compound & space group & method & result \\
\hline
Ca4MgAl2Si3O14 & P1 & HSE06 hybrid DFT & calculated direct gap E$_{g}$^dir 6.39 eV \\
AgPtAsO6 & P-31c & HSE06 hybrid DFT & calculated direct gap E$_{g}$^dir 0.59 eV \\
V$_{4}$CSe$_{5}$ & C2/m & HSE06 hybrid DFT & calculated direct gap E$_{g}$^dir 0.39 eV \\
Sc(SO4)(OH) & C2/c & HSE06 hybrid DFT & calculated direct gap E$_{g}$^dir 6.81 eV; calculated electronic band gap E$_{g}$ with SOC included 6.67 eV \\
SrYScTe$_{4}$ & P2/m & HSE06 hybrid DFT & calculated direct gap E$_{g}$^dir 1.02 eV; calculated electronic band gap E$_{g}$ with SOC included 0.73 eV; calculated min. direct gap (incl. SOC) 0.73 eV \\
CuGa$_{3}$P$_{2}$Se$_{2}$ & P-4m2 & HSE06 hybrid DFT & calculated direct gap E$_{g}$^dir 1.57 eV; calculated electronic band gap E$_{g}$ with SOC included 1.52 eV \\
barium azide & P2$_{1}$/m & HSE06+D3 & calculated direct gap E$_{g}$^dir 5.12 eV \\
C$_{17}$H$_{10}$ClN$_{3}$O$_{2}$ & P-1 & HSE06 hybrid DFT & calculated direct gap E$_{g}$^dir 3.06 eV; calculated electronic band gap E$_{g}$ with SOC included 3.00 eV \\